Computed values

Ru$_{2}$RhSr$_{3}$O$_{9}$ (P-3m1, no. 164) was studied in DFT-r2SCAN, where its Curie temperature equals 490 K, its mean field temperature equals 740 K and its magnon bandwidth equals 1250 meV.
IrScSrO$_{6}$ (P312, no. 149) was studied in DFT-r2SCAN, where its Curie temperature equals 147 K, its mean field temperature equals 200 K, its Curie Weiss temperature equals 200 K and its magnon bandwidth equals 92 meV.
Within r2SCAN+U, Ti$_{3}$LiCs$_{2}$F$_{12}$ (R-3m, no. 166) is found to have a Curie temperature of 3.1 K, a mean field temperature of 7.8 K, a Curie Weiss temperature of 7.8 K and a magnon bandwidth of 6.0 meV.
skutterudite EuRu4P12 was studied in r2SCAN+U, where its Curie temperature equals 13 K, its mean field temperature equals 17 K and its Curie Weiss temperature equals 17 K. As measured, EuRu4P12 (Im-3) has a Curie temperature of 17.8 K (filled skutterudite, single crystal, resistivity derivative) and a Curie-Weiss temperature of 21 K (filled skutterudite).
CrBaF$_{4}$ (I4/mcm, no. 140) was studied in r2SCAN+U, where its Curie temperature equals 0.71 K, its mean field temperature equals 1.2 K, its Curie Weiss temperature equals 1.2 K, its magnon bandwidth equals 0.36 meV, its spin wave stiffness equals 0.36 meV Å² and its exchange stiffness equals 0.01 pJ/m.
Within r2SCAN+U, MoAc$_{2}$LiO$_{6}$ (P2$_{1}$/c, no. 14) is found to have a Curie temperature of 9.3 K, a mean field temperature of 12 K, a Curie Weiss temperature of 12 K, a magnon bandwidth of 8.7 meV, a spin wave stiffness of 32 meV Å² and an exchange stiffness of 0.10 pJ/m.
Within r2SCAN+U, CrCuAsO$_{6}$ (P4$_{2}$nm, no. 102) is found to have a Curie temperature of 179 K, a mean field temperature of 367 K and a Curie Weiss temperature of -525 K.
MnRhTeO6 (P-31c) was studied in DFT-r2SCAN, where its Curie temperature equals 240 K, its mean field temperature equals 284 K, its Curie Weiss temperature equals 284 K and its magnon bandwidth equals 57 meV.